Calculated properties

r2SCAN predicts that rhombohedral Zr₂GeTe (R3m) has an imaginary part of the interband dielectric function at 3 eV of 14 and an imaginary part of the interband dielectric function at 5 eV of 7.9.

r2SCAN+rVV10 predicts that monoclinic YbLu₂Po₄ (P2/m) has an imaginary part of the interband dielectric function at 0.5 eV of 4.6, an imaginary part of the interband dielectric function at 0.75 eV of 2.8, an imaginary part of the interband dielectric function at 1 eV of 2.1, an imaginary part of the interband dielectric function at 1.25 eV of 1.8, an imaginary part of the interband dielectric function at 1.5 eV of 2.3 and an imaginary part of the interband dielectric function at 2 eV of 1.0.

r2SCAN+rVV10 predicts that NiGeTe4 (P2/m) has an imaginary part of the interband dielectric function at 0.5 eV of 41, an imaginary part of the interband dielectric function at 0.75 eV of 38, an imaginary part of the interband dielectric function at 1 eV of 34, an imaginary part of the interband dielectric function at 1.25 eV of 37, an imaginary part of the interband dielectric function at 1.5 eV of 29 and an imaginary part of the interband dielectric function at 2 eV of 15.

r2SCAN gives rhombohedral Gd₂Pd₆Si (gadolinium palladium silicide) (R-3m) an imaginary part of the interband dielectric function at 0.5 eV of 70, an imaginary part of the interband dielectric function at 0.75 eV of 32, an imaginary part of the interband dielectric function at 1 eV of 22, an imaginary part of the interband dielectric function at 1.25 eV of 18, an imaginary part of the interband dielectric function at 1.5 eV of 16 and an imaginary part of the interband dielectric function at 2 eV of 20.

r2SCAN gives tetragonal intermetallic NbPt₈ (I4/mmm) an imaginary part of the interband dielectric function at 3 eV of 20 and an imaginary part of the interband dielectric function at 5 eV of 6.7.

r2SCAN gives cubic Ta₃SiN₄ (Pm-3m) an imaginary part of the interband dielectric function at 3 eV of 11 and an imaginary part of the interband dielectric function at 5 eV of 4.5.

r2SCAN gives tetragonal Ni₇As₂Te (I4/mmm) an imaginary part of the interband dielectric function at 3 eV of 13 and an imaginary part of the interband dielectric function at 5 eV of 6.1.

r2SCAN gives Ca3Au4Si2 (C2/m) an imaginary part of the interband dielectric function at 3 eV of 4.8 and an imaginary part of the interband dielectric function at 5 eV of 6.2.

r2SCAN predicts that monoclinic intermetallic Sr₂Zn₃Ga (Cm) has an imaginary part of the interband dielectric function at 3 eV of 8.9 and an imaginary part of the interband dielectric function at 5 eV of 3.6.

r2SCAN gives cubic intermetallic MgCuAu₂ (Fm-3m) an imaginary part of the interband dielectric function at 3 eV of 6.0 and an imaginary part of the interband dielectric function at 5 eV of 3.3.

r2SCAN gives orthorhombic intermetallic YAuZn₂ (Cmcm) an imaginary part of the interband dielectric function at 3 eV of 12 and an imaginary part of the interband dielectric function at 5 eV of 7.1.

r2SCAN gives orthorhombic intermetallic CaYIr₂Al (Imm2) an imaginary part of the interband dielectric function at 0.5 eV of 31, an imaginary part of the interband dielectric function at 0.75 eV of 44, an imaginary part of the interband dielectric function at 1 eV of 28, an imaginary part of the interband dielectric function at 1.25 eV of 19, an imaginary part of the interband dielectric function at 1.5 eV of 19 and an imaginary part of the interband dielectric function at 2 eV of 14.

r2SCAN gives cubic intermetallic Sc₂CuIn (Fm-3m) an imaginary part of the interband dielectric function at 0.5 eV of 86, an imaginary part of the interband dielectric function at 0.75 eV of 19, an imaginary part of the interband dielectric function at 1 eV of 13, an imaginary part of the interband dielectric function at 1.25 eV of 18, an imaginary part of the interband dielectric function at 1.5 eV of 17 and an imaginary part of the interband dielectric function at 2 eV of 16.

r2SCAN gives tetragonal intermetallic Zr₂IrGa₂ (P4/mbm) an imaginary part of the interband dielectric function at 3 eV of 15 and an imaginary part of the interband dielectric function at 5 eV of 9.0.

r2SCAN gives monoclinic Y₄CNSe₂ (P2/m) an imaginary part of the interband dielectric function at 3 eV of 4.1 and an imaginary part of the interband dielectric function at 5 eV of 7.1.

r2SCAN gives tetragonal intermetallic Ti₄TaAl₅ (P4/mmm) an imaginary part of the interband dielectric function at 3 eV of 13 and an imaginary part of the interband dielectric function at 5 eV of 9.0.

r2SCAN predicts that NbCo3Ga2 (P4/mmm) has an imaginary part of the interband dielectric function at 3 eV of 14 and an imaginary part of the interband dielectric function at 5 eV of 12.

r2SCAN gives La2Sc2Si2O (I4/mmm) an imaginary part of the interband dielectric function at 0.5 eV of 28, an imaginary part of the interband dielectric function at 0.75 eV of 16, an imaginary part of the interband dielectric function at 1 eV of 16, an imaginary part of the interband dielectric function at 1.25 eV of 17, an imaginary part of the interband dielectric function at 1.5 eV of 17 and an imaginary part of the interband dielectric function at 2 eV of 14.

r2SCAN gives tetragonal intermetallic Zr₄InGa (P4/mcc) an imaginary part of the interband dielectric function at 0.5 eV of 70, an imaginary part of the interband dielectric function at 0.75 eV of 35, an imaginary part of the interband dielectric function at 1 eV of 28, an imaginary part of the interband dielectric function at 1.25 eV of 23, an imaginary part of the interband dielectric function at 1.5 eV of 17 and an imaginary part of the interband dielectric function at 2 eV of 16.

r2SCAN predicts that Ca2AuAl7 (P-4m2) has an imaginary part of the interband dielectric function at 0.5 eV of 28, an imaginary part of the interband dielectric function at 0.75 eV of 40, an imaginary part of the interband dielectric function at 1 eV of 36, an imaginary part of the interband dielectric function at 1.25 eV of 27, an imaginary part of the interband dielectric function at 1.5 eV of 28 and an imaginary part of the interband dielectric function at 2 eV of 32.

r2SCAN predicts that WC-type ZrS (P-6m2) has an imaginary part of the interband dielectric function at 3 eV of 13 and an imaginary part of the interband dielectric function at 5 eV of 5.9.

r2SCAN gives tetragonal intermetallic YSc₃Cu₄ (P4/mmm) an imaginary part of the interband dielectric function at 3 eV of 7.2 and an imaginary part of the interband dielectric function at 5 eV of 7.6.

r2SCAN predicts that orthorhombic intermetallic Pd₅Al₆ (Immm) has an imaginary part of the interband dielectric function at 3 eV of 9.1 and an imaginary part of the interband dielectric function at 5 eV of 6.4.

r2SCAN gives orthorhombic intermetallic Sr₂Au₄In₅ (Immm) an imaginary part of the interband dielectric function at 0.5 eV of 101, an imaginary part of the interband dielectric function at 0.75 eV of 79, an imaginary part of the interband dielectric function at 1 eV of 50, an imaginary part of the interband dielectric function at 1.25 eV of 36, an imaginary part of the interband dielectric function at 1.5 eV of 28 and an imaginary part of the interband dielectric function at 2 eV of 20.

r2SCAN gives tetragonal CaAlSi (calcium aluminum silicide) (I4₁md) an imaginary part of the interband dielectric function at 3 eV of 17 and an imaginary part of the interband dielectric function at 5 eV of 7.3.

r2SCAN predicts that monoclinic intermetallic Ca₄PtZn (C2/c) has an imaginary part of the interband dielectric function at 0.5 eV of 84, an imaginary part of the interband dielectric function at 0.75 eV of 58, an imaginary part of the interband dielectric function at 1 eV of 32, an imaginary part of the interband dielectric function at 1.25 eV of 21, an imaginary part of the interband dielectric function at 1.5 eV of 14 and an imaginary part of the interband dielectric function at 2 eV of 7.6.

r2SCAN predicts that orthorhombic intermetallic Pd₂PtZn₂ (Cmmm) has an imaginary part of the interband dielectric function at 3 eV of 9.3 and an imaginary part of the interband dielectric function at 5 eV of 5.5.

r2SCAN+rVV10 gives trigonal Ni₂InTe₃ (nickel indium telluride) (P-3m1) an imaginary part of the interband dielectric function at 3 eV of 12 and an imaginary part of the interband dielectric function at 5 eV of 7.0.

r2SCAN predicts that triclinic intermetallic Rh₂PdAl₈ (P-1) has an imaginary part of the interband dielectric function at 3 eV of 16 and an imaginary part of the interband dielectric function at 5 eV of 9.8.

r2SCAN predicts that orthorhombic intermetallic CaPdAu (Imma) has an imaginary part of the interband dielectric function at 0.5 eV of 36, an imaginary part of the interband dielectric function at 0.75 eV of 62, an imaginary part of the interband dielectric function at 1 eV of 37, an imaginary part of the interband dielectric function at 1.25 eV of 34, an imaginary part of the interband dielectric function at 1.5 eV of 27 and an imaginary part of the interband dielectric function at 2 eV of 15.

r2SCAN gives tetragonal intermetallic Gd₅Mg₃ (P4/mmm) an imaginary part of the interband dielectric function at 0.5 eV of 45, an imaginary part of the interband dielectric function at 0.75 eV of 32, an imaginary part of the interband dielectric function at 1 eV of 23, an imaginary part of the interband dielectric function at 1.25 eV of 24, an imaginary part of the interband dielectric function at 1.5 eV of 20 and an imaginary part of the interband dielectric function at 2 eV of 18.

r2SCAN predicts that Sc12Cu6Ga (Im-3) has an imaginary part of the interband dielectric function at 3 eV of 6.4 and an imaginary part of the interband dielectric function at 5 eV of 8.7.